DFT results

When ScCoPtGa in F-43m, No. 216 is calculated with PET-OMat-S (machine-learned potential), the cell volume V (16 atoms) is 241.4 Å³.
When Pr2Cu2O2TeSe in P4mm, No. 99 is calculated with r2SCAN meta-GGA, the cell volume V (8 atoms) is 152.2 Å³ and the volume per atom is 19.02 Å³.
When TiSiO4 in F-43m is calculated with r2SCAN meta-GGA, the cell volume V (Z = 4) is 493.2 Å³ and the volume per atom is 20.55 Å³.
We ran DFT (PBEsol) on HfGeSi2O8 in P2221, No. 17 and found that its cell volume V is 249.7 Å³ and its number of atoms in the cell is 24.
When MnNi3Zn2 in P-3m1 is calculated with r2SCAN meta-GGA, the cell volume V (12 atoms) is 141.5 Å³ and the volume per atom is 11.79 Å³.
We ran r2SCAN-L on Heusler Ni2VGa and found that its cell volume V (Z = 4) is 192.2 Å³ and its volume per atom is 12.01 Å³.
When NaCl-type silver chloride is calculated with GFN1-xTB (tight binding), the cell volume V (8 atoms) is 173.7 Å³ and the volume per atom is 21.72 Å³.
We ran r2SCAN meta-GGA on pentalithium aluminate in P2221, No. 17 and found that its cell volume V is 177.8 Å³ and its number of atoms in the cell is 20.
We ran DFT-LDA on Pb3C2Ge in P3m1, No. 156 and found that its cell volume V is 269.6 Å³ and its number of atoms in the cell is 12.
We ran r2SCAN meta-GGA on Hf6Nb2CrIn3 in Cmmm, No. 65 and found that its cell volume V is 486.6 Å³, its number of formula units Z is 2 and its volume per atom is 20.27 Å³.
When CsPbClF2 in P4mm, No. 99 is calculated with r2SCAN meta-GGA, the cell volume V is 138.8 Å³, the number of atoms in the cell is 5 and the volume per atom is 27.76 Å³.
When Ni2GeSi in P21 is calculated with r2SCAN+rVV10, the cell volume V (8 atoms) is 94.78 Å³.
When Sc3Ag2Hg in P4/mmm is calculated with HSE06 hybrid DFT, the cell volume V is 123.8 Å³, the number of formula units Z is 1 and the volume per atom is 20.63 Å³.
We ran MACE-MPA-0+D3(BJ) (machine-learned potential) on SnIBr2 in C2/m, No. 12 and found that its cell volume V (Z = 4) is 684.0 Å³.
We ran r2SCAN meta-GGA on PaCoSi3H in I4mm, No. 107 and found that its cell volume V is 157.6 Å³, its number of atoms in the cell is 12 and its volume per atom is 13.13 Å³.
When rock-salt hafnium carbide in Fm-3m, No. 225 is calculated with DFT-LDA, the cell volume V is 95.97 Å³, the number of atoms in the cell is 8 and the volume per atom is 12.00 Å³.